DFT results

double perovskite TaScBa$_{2}$O$_{6}$ (space group Fm$\bar{3}$m) by PBEsol -> cell volume (Z = 4) 551.2 Å³
Cr$_{3}$MoSi$_{8}$ (space group P4/mmm) by r2SCAN -> unit-cell volume 145.2 Å³, number of atoms in the cell 12
C$_{6}$H$_{13}$InO$_{3}$ (space group P1) by r2SCAN+rVV10 -> unit cell volume 437.9 Å³, number of formula units Z 2, volume per atom 9.520 Å³
CoMoMg (space group Imma) by r2SCAN -> unit cell volume (Z = 4) 185.2 Å³